We ran r2SCAN+U shifted to the HSE06 gap on FeTi₂O₂(PO₄)₂ (space group P2₁/c) and found that its theoretical onset energy in excess of the band gap E_g is 0.09 eV, its photon energy at which the direct absorption coefficient reaches 10 μm⁻¹ is 4.15 eV, its optical absorption coefficient for vertical transitions at a wavelength of 589 nm is 0.00 per μm and its ideal solar cell efficiency for a 0.5 μm thick absorber with direct absorption only is 7.3 %. We ran r2SCAN+rVV10 shifted to the HSE06 gap on Cs₅GeP₃ (space group Pnma) and found that its theoretical onset energy in excess of the band gap E_g is 0.25 eV, its photon energy at which the direct absorption coefficient reaches 10 μm⁻¹ is 2.27 eV, its optical absorption coefficient for vertical transitions at a wavelength of 589 nm is 5.7 per μm and its ideal solar cell efficiency for a 0.5 μm thick absorber with direct absorption only is 22.9 %.